MgLu2O4 [Cmce, orthorhombic]
functional: DFT (r2SCAN)
conventional cell volume: 330.6 Å³
number of atoms in the cell: 28

WV2SiC4 [P3m1]
functional: PET-OMAD-S (machine-learned potential)
unit-cell volume: 90.64 Å³
number of atoms in the cell: 8

ReIrSi2 [P2_1, monoclinic]
functional: r2SCAN+rVV10
volume of the conventional unit cell (8 atoms): 108.6 Å³

Ti5TaN6 [P-3m1, trigonal]
functional: vdW-DF3-opt1
conventional cell volume (12 atoms): 115.1 Å³
volume per atom: 9.588 Å³

AgTi7 [Fm-3m, cubic]
functional: EAM (force field)
volume of the conventional unit cell: 574.8 Å³
number of formula units Z: 4

MgCu3S2Te2 [C2]
functional: DFT-PBEsol
conventional cell volume: 339.6 Å³
number of formula units Z: 2

UHf2S6 [C2/m, monoclinic]
functional: r2SCAN+rVV10
cell volume: 436.1 Å³
number of formula units Z: 2

Nb5Ge3C [P6_3/mcm, hexagonal]
functional: DFT (r2SCAN)
conventional cell volume: 275.8 Å³
number of atoms in the cell: 18
volume per atom: 15.32 Å³

Ba3Sc2ZrS9 [P-3m1]
functional: MACE-MPA-0 (machine-learned potential)
unit-cell volume: 384.5 Å³
number of formula units Z: 1
volume per atom: 25.63 Å³

HfNb3O8 [Immm]
functional: DFT-PBE
cell volume: 292.5 Å³
number of atoms in the cell: 24
volume per atom: 12.19 Å³

AlB2-type NbB2 [P6/mmm]
functional: DFT-PBE
cell volume V: 27.81 Å³
number of atoms in the cell: 3

Cu4O3 [I41/amd]
functional: DFT-PBE
unit-cell volume (Z = 4): 346.6 Å³